tetragonal VPd$_{6}$Sb in P4/mmm, 121Sb Mössbauer spectroscopy | r2SCAN | Sb Mössbauer shift δ (w.r.t. InSb): 0.54 mm/s | signed quadrupole coupling constant (QCC) of Sb: -0.56 mm/s | principal EFG component V$_{zz}$ at the Sb site: 1.27 ×10²¹ V/m² | electric field gradient asymmetry η at the antimony nucleus: 0.00
cubic manganese hexafluorozirconate | r2SCAN+U | maximum sphere-projected spin moment: 4.28 μ_B
monoclinic Na$_{2}$UN$_{3}$ in C2/m | r2SCAN+SOC | hole-band spin splitting: 0.00 meV | valence-band spin-splitting strength α$_{v}$: 0.00 eV Å | conduction band spin-splitting energy: 0.00 meV | spin-splitting coefficient α for conduction electrons: 0.00 eV Å
orthorhombic V$_{3}$Rh$_{5}$ in Amm2 | r2SCAN | elastic stiffness constant C$_{11}$: 472 GPa | elastic stiffness constant C$_{12}$: 147 GPa | elastic stiffness constant C$_{13}$: 167 GPa | elastic stiffness constant C$_{22}$: 453 GPa | elastic stiffness constant C$_{23}$: 152 GPa | elastic stiffness constant C$_{33}$: 423 GPa
Bi12SnO20 in I23, Zr on Bi's site | r2SCAN with HSE06 band edges | ε(−/+) − E$_{v}$: 2.63 eV | E$_{c}$ − ε(−/+): 0.88 eV
monoclinic Ag$_{5}$H$_{3}$F$_{2}$ in C2/m | PBEsol | Debye temperature derived from elastic moduli: 208.3 K
gamma-InSe in R3m | r2SCAN+SOC (remark: The undoped crystal's own electrons and holes change the coefficient by 10 μV/K or more up to 10¹⁸ per cm³ at 900 K, and the second set's often at heavier doping and lower temperature too. Those values hang on the gap, and on giving electrons and holes the same relaxation time. r2SCAN usually makes a gap too narrow. HSE06 gives these bands a gap of 1.13 eV) | Seebeck coefficient α at 600 K without doping: -295 μV K⁻¹ | Seebeck coefficient α at 900 K without doping: -208 μV K⁻¹
amorphous Ge37As14Te29Se20 | r2SCAN+rVV10 (remark: a learned potential made the glass) | mass density (ρ): 5.071 g/cc | Young's modulus: 26.341 GPa | mean coordination number (MCN): 2.863 | average bond length: 2.551 Å | formation energy per atom (E$_{form}$): -0.011 eV atom⁻¹
tetragonal La$_{2}$RhZn$_{3}$Ge$_{4}$ in P$\bar{4}$m2 | r2SCAN | interband ε$_{2}$ at 0.5 eV: 79 | interband ε$_{2}$ at 0.75 eV: 51 | interband ε$_{2}$ at 1 eV: 34 | interband ε$_{2}$ at 1.25 eV: 30 | interband ε$_{2}$ at 1.5 eV: 28 | interband ε$_{2}$ at 2 eV: 23
triclinic C$_{6}$H$_{8}$FeN$_{4}$O$_{3}$ in P$\bar{1}$ | r2SCAN+rVV10 | 3d-projected electron count per Fe site in the occupied bands: 6.5 | barycentre of the filled part of the Fe 3d band referenced to the valence band edge E$_{v}$: -1.99 eV | 2p-projected electron count per C site in the occupied bands: 2.8 | barycentre of the filled part of the C 2p band referenced to the valence band edge E$_{v}$: -5.73 eV | 2p-projected electron count per O site in the occupied bands: 4.1 | barycentre of the filled part of the O 2p band referenced to the valence band edge E$_{v}$: -6.22 eV
tetragonal BaScSb in P4/nmm | r2SCAN+rVV10 | position of the reflectivity dip: 580 nm | reflectance at the dip minimum: 25 %
hexagonal AgBiO$_{2}$ in P6$_{3}$/mmc | r2SCAN | ⟨q$_{Bader}$⟩(Ag): 0.49 e | ⟨q$_{Bader}$⟩(Bi): 1.95 e | ⟨q$_{Bader}$⟩(O): -1.22 e
monoclinic Ba$_{2}$PaBr$_{8}$ in C2/m | HSE06 | theoretical bandgap energy: 3.19 eV
MgPtAl3 in P21/m | r2SCAN | density of states at the Fermi level with spin-orbit coupling: 0.36 per eV per atom | cohesive energy including spin-orbit coupling: 4.08 eV atom⁻¹
rhombohedral barium titanate in R3m | r2SCAN | energy separation between the two highest valence bands: 0.02 eV
orthorhombic ZnBaTe2O7 in Ama2, no. 40, self-trapped hole (STH) | r2SCAN | polaron binding energy: 0.29 eV | trap level above the valence band edge: 1.00 eV | lattice deformation energy: 0.71 eV | hopping activation energy E$_{a}$: 0.20 eV
monoclinic UCs3Se4 in P2/c, no. 13 | r2SCAN+rVV10 shifted to the HSE06 gap | refractive index at 589 nm for light polarized at 3° to a: 2.44 | refractive index along the b axis at 589 nm: 2.49 | refractive index at 589 nm nearly normal to the ab plane: 2.73
tetragonal Ag$_{3}$CuS$_{2}$ in I4$_{1}$/a | HSE06 | theoretical minimum direct band gap: 1.96 eV | theoretical band gap with SOC: 1.92 eV [experimental value: Ag3CuS2 (jalpaite, I41/amd): optical gap = 1.05 eV (optical reflectance)]
GeSiS4 in I-4 | r2SCAN | elastic stiffness constant C$_{16}$: -0.1 GPa
rhombohedral barium arsenate in R$\bar{3}$m, $\mathrm{H_{i}}$ | r2SCAN with HSE06 band edges | ε(−/+) − E$_{v}$: 4.27 eV | E$_{c}$ − ε(−/+): 2.01 eV
Sr2IF3 in C2/m | r2SCAN | effective mass of electrons: 0.78 m_0
monoclinic RuCu3F8 in C2, no. 5 | HSE06 | largest absolute integrated magnetization in any Cu atomic sphere: 0.81 μ_B | largest absolute integrated magnetization in any Ru atomic sphere: 0.65 μ_B
CsCu2Sb in P4212 | vdW-DF3-opt2 | calculated density: 5.61 g/cc | formation energy with respect to competing phases: 61 meV/atom | density of states at the Fermi level: 0.04 per eV per atom
Zr2Ni9Sb in P4/mmm | r2SCAN | density of states at the Fermi level with spin-orbit coupling: 0.36 per eV per atom